DFT results

[r²SCAN+rVV10] BiSn2F (P2_1/m, monoclinic): formation enthalpy = -0.85 eV atom⁻¹
[MACE-MPA-0 (machine-learned potential)] IrErGe3 (I4mm, tetragonal): formation enthalpy = -0.53 eV atom⁻¹
[r2SCAN meta-GGA] Pd5Ni2La5 (C2/m, monoclinic): formation enthalpy = -0.67 eV atom⁻¹
[r2SCAN meta-GGA] Y5Sc3Se8 (R-3m): formation enthalpy = -1.92 eV atom⁻¹